We ran r2SCAN + spin-orbit coupling on Cu2HgSnTe2Se2 [C2] (remark: The undoped crystal's own electrons and holes change the coefficient by 10 μV/K or more up to 10¹⁹ per cm³ at 300 K, up to 10²⁰ at 600 K and up to 10²⁰ at 900 K, and the second set's often at heavier doping and lower temperature too. Those values, of which some even have their sign reversed, hang on the overlap, and on giving electrons and holes the same relaxation time. r2SCAN can close a real gap. HSE06 gives these bands a gap of 0.27 eV) and found that its intrinsic electrical conductivity in the most conductive direction divided by the relaxation time at 300 K is 1.8 ×10¹⁸ per Ω m s, its intrinsic electrical conductivity in the most conductive direction divided by the relaxation time at 600 K is 4.5 ×10¹⁸ per Ω m s, its intrinsic electrical conductivity in the most conductive direction divided by the relaxation time at 900 K is 8.2 ×10¹⁸ per Ω m s, its σ/τ (no doping, second principal direction, T = 300 K) is 1.8 ×10¹⁸ per Ω m s, its σ/τ (no doping, second principal direction, T = 600 K) is 4.5 ×10¹⁸ per Ω m s and its σ/τ (no doping, second principal direction, T = 900 K) is 8.0 ×10¹⁸ per Ω m s.
We ran r2SCAN + spin-orbit coupling on CuMgO₄V [Cmcm] (remark: The undoped crystal's own electrons and holes change the coefficient by 10 μV/K or more up to 10¹⁸ per cm³ at 900 K, and the second set's often at heavier doping and lower temperature too. Those values hang on the gap, and on giving electrons and holes the same relaxation time. r2SCAN usually makes a gap too narrow. HSE06 gives these bands a gap of 2.62 eV) and found that its σaa/τ at zero doping and T = 600 K is 2.2e-05 ×10¹⁸ per Ω m s, its σaa/τ at zero doping and T = 900 K is 0.0025 ×10¹⁸ per Ω m s, its b-axis electrical conductivity per relaxation time σ/τ of the undoped material at 600 K is 3.4e-05 ×10¹⁸ per Ω m s, its b-axis electrical conductivity per relaxation time σ/τ of the undoped material at 900 K is 0.0040 ×10¹⁸ per Ω m s, its intrinsic electrical conductivity in the c direction divided by the relaxation time at 600 K is 7.7e-05 ×10¹⁸ per Ω m s and its intrinsic electrical conductivity in the c direction divided by the relaxation time at 900 K is 0.0090 ×10¹⁸ per Ω m s.
When AlCu₂InTe₄ [I-4] is calculated with HSE06 + spin-orbit coupling, the σaa/τ at zero doping and T = 900 K is 0.0015 ×10¹⁸ per Ω m s and the intrinsic electrical conductivity in the c direction divided by the relaxation time at 900 K is 0.0012 ×10¹⁸ per Ω m s.
When Al₂Te₅ [C2/m] is calculated with r2SCAN + spin-orbit coupling (remark: The undoped crystal's own electrons and holes change the coefficient by 10 μV/K or more up to 10¹⁸ per cm³ at 900 K, and the second set's often at heavier doping and lower temperature too. Those values hang on the gap, and on giving electrons and holes the same relaxation time. r2SCAN usually makes a gap too narrow. HSE06 gives these bands a gap of 1.38 eV), the intrinsic electrical conductivity in the most conductive direction divided by the relaxation time at 600 K is 0.00019 ×10¹⁸ per Ω m s, the intrinsic electrical conductivity in the most conductive direction divided by the relaxation time at 900 K is 0.015 ×10¹⁸ per Ω m s, the σ/τ (no doping, second principal direction, T = 600 K) is 7.6e-05 ×10¹⁸ per Ω m s, the σ/τ (no doping, second principal direction, T = 900 K) is 0.0057 ×10¹⁸ per Ω m s, the smallest principal value of intrinsic σ/τ at 600 K is 4.7e-05 ×10¹⁸ per Ω m s and the smallest principal value of intrinsic σ/τ at 900 K is 0.0032 ×10¹⁸ per Ω m s.